Sn3Ge2 (space group P4/mbm) by GFN1-xTB (tight binding) -> unit cell volume 185.3 Å³, number of atoms in the cell 10, volume per atom 18.53 Å³
CuWO4 (space group P2_1/c) by MACE-MPA-0 (machine-learned potential) (remark: not the ground state) -> unit cell volume (12 atoms) 137.8 Å³
ZrTa (space group Cmmm) by r²SCAN -> unit cell volume (Z = 2) 80.39 Å³
La2Sn2S3OCl2 (space group Pm) by PBEsol -> unit cell volume 283.2 Å³, number of formula units Z 1